Simulation summary

Al₃Rh₂Co (P-3m1, No. 164)
functional: PBEsol
energy of mixing ΔE_mix (reference states: CoAl and RhAl, both in space group Pm-3m): 22.25 meV/atom
Voigt–Reuss–Hill shear modulus: 109.5 GPa
VRH-averaged elastic modulus E: 278.9 GPa
highest Γ-point phonon frequency of the simulation cell: 351.3 cm^-1
Voigt-Reuss-Hill Poisson ratio ν_VRH: 0.274
longitudinal wave velocity of the polycrystalline aggregate: 6.798 km/s